{"compound": "Zn3Cu2Pt", "space_group": "P4/mmm, tetragonal", "method": "DFT (r2SCAN)", "D_calc [g/cm^3]": 11.01, "average distance from each atom to its closest neighbor [Å]": 2.552, "a-axis lattice constant [Å]": 2.877, "length of lattice vector c [Å]": 9.450, "Cu-site bond length averaged over the 12 nearest neighbours [Å]": 2.649}
{"compound": "a-Ge26Si7Te67", "method": "r2SCAN+rVV10", "remark": "a learned potential made the glass", "material density [g/cm^3]": 5.147, "elastic modulus (E) [GPa]": 20.240, "mean coordination number ⟨r⟩": 2.693, "average distance between bonded atoms [Å]": 2.642, "energy of formation from the elements [eV atom⁻¹]": 0.048}
{"compound": "SbTe2Se6", "space_group": "C2/m, monoclinic", "method": "r2SCAN+D4", "D_calc [g/cm^3]": 5.70, "decomposition energy (negative if stable) [meV per atom]": 40, "DOS at E_F [per eV per atom]": 0.29}
{"compound": "tetragonal InTlTe2", "space_group": "I4/mcm, tetragonal", "method": "DFT (r2SCAN)", "D_calc [g/cm^3]": 6.99, "decomposition energy (negative if stable) [meV per atom]": -72, "cohesion energy [eV atom⁻¹]": 2.75}
{"compound": "Ga3ZnTi5", "space_group": "P63/mcm, hexagonal", "method": "DFT (r2SCAN)", "D_calc [g/cm^3]": 6.01, "decomposition energy (negative if stable) [meV per atom]": 15, "cohesion energy [eV atom⁻¹]": 4.17, "DOS at E_F [per eV per atom]": 0.66}
{"compound": "Al2Ta3Zr3", "space_group": "R32, rhombohedral", "method": "DFT (r2SCAN)", "D_calc [g/cm^3]": 9.432, "average distance from each atom to its closest neighbor [Å]": 2.739, "a-axis lattice constant [Å]": 7.552, "length of lattice vector c [Å]": 9.308, "average distance from Al to its 12 nearest neighbors [Å]": 2.992}
{"compound": "phenacite-type Zn2GeO4", "experimental value": "density = 4.82 g/cm³ (hexagonal)", "method": "DFT (r2SCAN)", "D_calc [g/cm^3]": 4.78, "decomposition energy (negative if stable) [meV per atom]": 8, "cohesion energy [eV atom⁻¹]": 4.34}
{"compound": "CdMg11Sc", "space_group": "C2/m, monoclinic", "method": "DFT (r2SCAN)", "D_calc [g/cm^3]": 2.39, "decomposition energy (negative if stable) [meV per atom]": 61, "cohesion energy [eV atom⁻¹]": 1.83, "DOS at E_F [per eV per atom]": 0.39}
{"compound": "Pt3Zn2O8", "space_group": "C2/m, monoclinic", "method": "DFT (r2SCAN)", "D_calc [g/cm^3]": 9.32, "cohesion energy [eV atom⁻¹]": 4.20}
{"compound": "V3Fe4Al", "space_group": "Pmmm", "method": "DFT (r2SCAN)", "D_calc [g/cm^3]": 6.68}
{"compound": "Rb3SmSb2", "space_group": "Ibam", "system": "no spin", "method": "r2SCAN+rVV10", "D_calc [g/cm^3]": 3.86}
{"compound": "AlInSb2", "space_group": "P-4m2, tetragonal", "method": "r2SCAN+rVV10", "D_calc [g/cm^3]": 5.04, "decomposition energy (negative if stable) [meV per atom]": 8, "cohesion energy [eV atom⁻¹]": 3.21}